Calculated properties

## RbK2NpS4 [P2/m]
r2SCAN+rVV10 results
distance to the convex hull: 90 meV atom⁻¹
cohesive energy: 4.00 eV per atom
theoretical density: 3.77 g/cm³
formation energy with SOC: -1.520 eV per atom

## Ag$_{2}$Co$_{2}$GeO$_{6}$ [C2/m]
r2SCAN+U results
distance to the convex hull: 69 meV atom⁻¹
theoretical density: 6.79 g/cm³

## K$_{4}$NaCuAs$_{2}$ [P6$_{3}$/mmc]
r2SCAN+rVV10 results
distance to the convex hull: 63 meV atom⁻¹
cohesive energy: 2.30 eV per atom
theoretical density: 2.60 g/cm³

## Tl$_{3}$IBr$_{4}$ [Pmmn]
r2SCAN+rVV10 results
distance to the convex hull: 122 meV atom⁻¹
cohesive energy: 2.44 eV per atom
theoretical density: 5.26 g/cm³
formation energy with SOC: -0.573 eV per atom